First-principles data

According to PET-OMAD-S (machine-learned potential), SnGeSi22 (P1) has a unit cell volume (Z = 1) of 494.8 Å³.

According to MACE-MPA-0 (machine-learned potential), the silver hafnium oxide Ag2Hf2O5 (P4/mmm) has a volume of the conventional unit cell (9 atoms) of 134.8 Å³.

At the HSE06 level, Li4 Pb1 S4 Se2 Sn1 (Cm) shows a unit cell volume of 570.7 Å³, a number of atoms in the cell of 24 and a volume per atom of 23.78 Å³.

At the r²SCAN level, As2 B1 Ga1 In2 Sb2 (Pmm2) shows a volume of the conventional unit cell of 206.9 Å³ and a number of atoms in the cell of 8.